DFT results

At the PET-MAD-S 1.6 (machine-learned potential) level, Ca2NiPdO6 in R-3 (R-3 order with 0% unlike pairs) shows an energy per atom referenced to the R3 atomic arrangement of 13.97 meV atom⁻¹.